First-principles data

C54 titanium digermanide by PET-MAD-S 1.6 (machine-learned potential) -> unit cell volume 382.3 Å³, number of atoms in the cell 24
trigonal HgBrF$_{2}$ (P$\bar{3}$m1) by r2SCAN meta-GGA -> cell volume 160.7 Å³, number of atoms in the cell 8, volume per atom 20.09 Å³
cubic HfZrIrCo (F$\bar{4}$3m) by DFT (PBEsol) (remark: not the ground state) -> cell volume V 263.2 Å³, number of atoms in the cell 16, volume per atom 16.45 Å³
orthorhombic Ta$_{4}$B$_{3}$ (Pmmn) by r2SCAN meta-GGA -> cell volume (Z = 4) 341.9 Å³
tetragonal LaPt$_{2}$Mg$_{2}$ (P4/mmm) by vdW-DF3-opt2 -> cell volume 105.4 Å³, number of formula units Z 1
cubic cobalt monogermanide (CoGe) (Pm$\bar{3}$m) by MACE-MPA-0 (machine-learned potential) -> unit cell volume 23.87 Å³, number of atoms in the cell 2, volume per atom 11.93 Å³
hexagonal Ti$_{4}$SiN$_{3}$ (P6$_{3}$/mmc) by r2SCAN meta-GGA -> unit cell volume 174.2 Å³, number of atoms in the cell 16
monoclinic K$_{2}$CdSiS$_{4}$ (C2) by HSEsol -> cell volume 435.5 Å³, number of formula units Z 2
orthorhombic MgRuGa (Amm2) by PET-MAD-S 1.6 (machine-learned potential) -> unit cell volume 176.9 Å³, number of atoms in the cell 12
monoclinic CuAlSi$_{2}$O$_{6}$ (C2/c) by DFT (PBE) -> cell volume 563.1 Å³, number of formula units Z 4
BaSrGdSbO6 (P-1) by r2SCAN meta-GGA -> conventional cell volume (Z = 2) 297.2 Å³
Lu3AlO6 (Cmc21) by r2SCAN meta-GGA -> cell volume (Z = 4) 492.0 Å³
RbCrVO3F3 (P3) by r2SCAN+U -> volume of the unit cell 139.5 Å³, number of atoms in the cell 9
rhombohedral K$_{3}$LaBr$_{6}$ (R$\bar{3}$) by PET-OMat-S (machine-learned potential) -> unit cell volume (hexagonal axes, 30 atoms) 1272 Å³
monoclinic Ge$_{7}$C$_{3}$ (Cm) by DFT (PBEsol) -> unit cell volume (Z = 2) 315.9 Å³
B13N2 (R-3m) by PET-MAD-S 1.6 (machine-learned potential) -> cell volume (hexagonal axes) 321.2 Å³, number of atoms in the cell 45
chalcopyrite silver aluminium diselenide (I$\bar{4}$2d) by r2SCAN meta-GGA -> cell volume (Z = 4) 393.8 Å³
In3Ga3NP4As (P1) by PET-OMAD-S+D3(BJ) (machine-learned potential) -> unit cell volume 247.5 Å³, number of formula units Z 1
tetragonal YScMgRu (P4mm) by r2SCAN meta-GGA -> unit cell volume (Z = 1) 88.60 Å³
orthorhombic Ti$_{3}$CuP$_{2}$ (Pmc2$_{1}$) by r2SCAN meta-GGA -> volume of the unit cell (Z = 2) 167.6 Å³, volume per atom 13.97 Å³
monoclinic bismuth disulfide (BiS$_{2}$) (C2/m) by DFT (PBE) -> volume of the unit cell 613.5 Å³, number of formula units Z 8
trigonal In$_{2}$PAs (P3m1) by SevenNet-l3i5 (machine-learned potential) -> volume of the conventional unit cell 112.2 Å³, number of formula units Z 1
ST12 germanium by PET-OMat-S (machine-learned potential) -> conventional cell volume (12 atoms) 260.0 Å³
trigonal PbGaSnH (P3m1) by r2SCAN meta-GGA -> cell volume 85.07 Å³, number of atoms in the cell 4, volume per atom 21.27 Å³
Tl2Ag2TeS (P21/m) by r2SCAN+rVV10 -> unit-cell volume (12 atoms) 297.7 Å³
rhombohedral FeF3 (R-3c) by PET-OMat-S (machine-learned potential) (remark: not the ground state) -> cell volume V (hexagonal axes, 24 atoms) 328.7 Å³, volume per atom 13.70 Å³
hexagonal Fe$_{4}$Ir$_{3}$Ga (P$\bar{6}$m2) by r2SCAN meta-GGA -> unit cell volume 106.3 Å³, number of formula units Z 1
tetragonal HfTaSn (I4/mmm) by r2SCAN meta-GGA -> conventional cell volume 249.5 Å³, number of formula units Z 4
TlO3Cl (R3m) by SevenNet-l3i5 (machine-learned potential) (remark: doubtful: it relaxed to a cell whose proportions differ from the given one's by over 8%) -> unit-cell volume (hexagonal axes) 283.4 Å³, number of formula units Z 3
rhombohedral SrAg$_{4}$Sb$_{2}$ (R$\bar{3}$m) by r2SCAN meta-GGA -> unit-cell volume (hexagonal axes) 494.3 Å³, number of formula units Z 3
tetragonal MnZnGe (I4/mmm) by r2SCAN meta-GGA -> unit-cell volume 176.7 Å³, number of atoms in the cell 12
tetragonal BeCN$_{2}$ (I$\bar{4}$2d) by r2SCAN meta-GGA -> unit cell volume 301.3 Å³, number of formula units Z 8, volume per atom 9.416 Å³